crystal & space group & functional & result \\
\hline
Ba$_2$CaO$_6$W & Fm$\bar{3}$m & HSEsol & cell volume 575.6 Å³; number of formula units Z 4; volume per atom 14.39 Å³ \\
AlO & Immm & r2SCAN & cell volume V 100.0 Å³; number of atoms in the cell 8 \\